Simulation summary

Compound, Space group, Functional, Cell volume (16 atoms) [Å³]
OsWV2, "Fm-3m, #225", r2SCAN, 222.7